PBE+D3(BJ) predicts that alpha-AgF2 in Pbca has a unit cell volume of 171.7 Å³ and a number of formula units Z of 4.
DFT (PBEsol) gives Hg1 Pb1 Se1 Te1 in R3m, No. 160 a volume of the conventional unit cell (hexagonal axes) of 333.0 Å³ and a number of atoms in the cell of 12.
DFT (r2SCAN) predicts that Al1 Mn1 O5 P1 in C2/m, No. 12 has a cell volume of 383.4 Å³ and a number of atoms in the cell of 32.
DFT (r2SCAN) predicts that PbZrF6 in C2/m has a volume of the unit cell (32 atoms) of 443.5 Å³ and a volume per atom of 13.86 Å³.
DFT (r2SCAN) predicts that Cl3 F4 K1 Mo2 in C2, No. 5 has a volume of the unit cell of 398.6 Å³, a number of atoms in the cell of 20 and a volume per atom of 19.93 Å³.
SevenNet-0 (machine-learned potential) predicts that Hf2 O8 Ti1 V1 in Cm, No. 8 has a unit cell volume (24 atoms) of 321.6 Å³.
hybrid DFT (HSE06) gives Na1 P2 Rb1 Zn2 in P4mm, No. 99 a volume of the unit cell of 138.7 Å³ and a number of formula units Z of 1.
DFT (r2SCAN) gives Fe1 Lu1 Sn1 in F4̄3m, No. 216 a unit-cell volume of 269.2 Å³ and a number of atoms in the cell of 12.
r²SCAN+rVV10 predicts that Ge1 In2 Te4 in I4̄, No. 82 has a cell volume of 506.0 Å³, a number of atoms in the cell of 14 and a volume per atom of 36.14 Å³.
DFT (PBE) predicts that hcp Mg in P6₃/mmc, No. 194 has a unit cell volume (2 atoms) of 45.68 Å³.
MACE-MPA-0 (machine-learned potential) predicts that Pt5 Y1 in P6/mmm, No. 191 has a conventional cell volume (6 atoms) of 110.5 Å³.
DFT (r2SCAN) predicts that Ga1 Ir2 W1 in P4/mmm, No. 123 has a cell volume of 57.62 Å³ and a number of atoms in the cell of 4.
DFT (LDA) gives H2 O1 in P4₂nm, No. 102 a cell volume V (Z = 2) of 31.48 Å³.
DFT (PBE) gives CsCl-type AlFe a unit cell volume (2 atoms) of 23.81 Å³.
hybrid DFT (HSE06) predicts that Co2 Mg1 Rh1 Sc4 in R3̄m, No. 166 (remark: doubtful: a missing or small moment may come from starting with too little spin, or none) has a cell volume (hexagonal axes, Z = 3) of 403.9 Å³.
DFT (r2SCAN) predicts that Cd1 I1 Te1 in C2/m, No. 12 has a volume of the unit cell (Z = 4) of 468.2 Å³ and a volume per atom of 39.02 Å³.
hybrid DFT (HSE06) predicts that Al12 Os3 Ru1 in P6̄m2, No. 187 has a unit cell volume of 244.3 Å³, a number of atoms in the cell of 16 and a volume per atom of 15.27 Å³.
DFT (r2SCAN) gives K3 Sb3 Sc2 in C2/m, No. 12 a conventional cell volume (16 atoms) of 533.9 Å³ and a volume per atom of 33.37 Å³.
hybrid DFT (HSE06) gives NaBa2O6I in Fm-3m a unit-cell volume of 579.3 Å³ and a number of atoms in the cell of 40.
DFT (r2SCAN) predicts that painite (CaAl₉ZrO₁₅(BO₃)) has a conventional cell volume (Z = 2) of 558.0 Å³.
PET-OMat-S (machine-learned potential) gives Cr1 Nd1 O3 in Pm3̄m, No. 221 a cell volume (Z = 1) of 59.11 Å³.
AM05 gives H6 Rb2 Si1 in Fm3̄m, No. 225 a unit-cell volume of 537.1 Å³ and a number of atoms in the cell of 36.
DFT (r2SCAN) gives Al8 Ca3 in Immm, No. 71 a volume of the unit cell (22 atoms) of 495.0 Å³ and a volume per atom of 22.50 Å³.
r²SCAN+rVV10 predicts that Nb1 Sn1 Ta1 Te6 in Cm, No. 8 has a unit cell volume of 524.3 Å³ and a number of formula units Z of 2.